[SevenNet-0 (machine-learned potential)] Sc2Se2S [Immm, no. 71]: unit cell volume (Z = 2) = 235.5 Å³
[r2SCAN+rVV10] Ca2Ag5Bi5Ge5(OH)Se16F [P21/m, no. 11]: cell volume V (Z = 2) = 1622 Å³
[GGA-PBEsol] Sr5Bi2O2 [P4/mmm, no. 123]: volume of the conventional unit cell (Z = 1) = 253.0 Å³
[PET-OMAD-S (machine-learned potential)] Sn3GeSi2N8 [Pm, no. 6]: conventional cell volume = 184.8 Å³, number of atoms in the cell = 14
[GGA-PBEsol] FeIr8 [I4/mmm]: unit cell volume = 247.1 Å³, number of formula units Z = 2
[PET-OMat-S (machine-learned potential)] CdHgTe2 [P3m1]: unit cell volume = 146.8 Å³, number of atoms in the cell = 4, volume per atom = 36.69 Å³
[r²SCAN] BaAlGe [P-6m2]: conventional cell volume = 85.29 Å³, number of formula units Z = 1, volume per atom = 28.43 Å³
[GGA-PBEsol] Ga2SbAs [Pmn21, no. 31]: unit-cell volume = 204.0 Å³, number of formula units Z = 2, volume per atom = 25.50 Å³
[HSE] BaFeF4 [Cmc21, no. 36]: cell volume V (Z = 4) = 373.2 Å³, volume per atom = 15.55 Å³
[GGA-PBE] MnNiGa2 [Fm-3m, no. 225]: unit cell volume = 200.2 Å³, number of formula units Z = 4
[r²SCAN] Mg2Rh3Zn [Cmmm, no. 65]: cell volume (12 atoms) = 170.5 Å³
[r²SCAN] ZnMnN2 [P1, no. 1]: unit-cell volume = 178.9 Å³, number of formula units Z = 4